| Crystal | Symmetry | Method | Energy spacing of the two uppermost valence bands [eV] |
|---|---|---|---|
| Rb$_{5}$LaO$_{4}$ | Pmmn | r2SCAN+rVV10 | 0.00 |
| Cs$_{2}$SnSe$_{2}$S | C2/m | r2SCAN+rVV10 | 0.00 |
| Ag$_{3}$ZrCl$_{7}$ | Cm | r2SCAN+rVV10 | 0.37 |
| CaCuO(AsO$_{4}$) | P2$_{1}$2$_{1}$2$_{1}$ | r2SCAN | 0.00 |
| ordered AgIn$_{0.5}$Al$_{0.5}$O$_{2}$ | P$\bar{3}$m1 | r2SCAN | 0.00 |
| ordered ZnTe$_{0.2}$Se$_{0.8}$ | I$\bar{4}$m2 | r2SCAN | 0.00 |
| Ge$_{2}$S$_{3}$Br$_{2}$ | P$\bar{1}$ | r2SCAN+rVV10 | 0.00 |
| pyrite-type PtN$_{2}$ | - | r2SCAN | 0.00 |
| TmP5 | P21/m | r2SCAN | 0.22 |
| Rb$_{3}$Nd$_{2}$AcSe$_{6}$ | C2/m | r2SCAN+rVV10 | 0.00 |
| PdF$_{4}$ | Fdd2 | r2SCAN | 0.09 |
| CoC$_{34}$O$_{4}$ | R$\bar{3}$m | r2SCAN+rVV10 | 0.02 |
| RbNa$_{2}$Au$_{3}$As$_{2}$ | R$\bar{3}$m | r2SCAN+rVV10 | 0.00 |
| SrPtP$_{2}$O$_{7}$ | Imma | r2SCAN | 1.49 |
| C$_{14}$H$_{10}$BrMnN$_{2}$O$_{3}$S | P$\bar{1}$ | r2SCAN+rVV10 | 0.00 |
| K2TiPoS2 | Cmcm | r2SCAN+rVV10 | 0.41 |